## RbKMn$_2$Br$_6$ (C2/c)
r2SCAN+U+rVV10 results
E(VB) − E(VB−1) in the spin channel of the valence-band maximum: 0.00 eV

## Li2CuO2 (Immm)
r2SCAN results
E(VB) − E(VB−1) in the spin channel of the valence-band maximum: 0.89 eV

## CsRuV2O8 (C2/m)
r2SCAN results
E(VB) − E(VB−1) in the spin channel of the valence-band maximum: 0.02 eV

## Ag$_2$HfF$_8$ (P-3m1)
r2SCAN results
E(VB) − E(VB−1) in the spin channel of the valence-band maximum: 0.00 eV